DFT results

NaSmUO5 in P21/c | r2SCAN meta-GGA (remark: 4f moments left out) | magnetic moment 0.00 μB per formula unit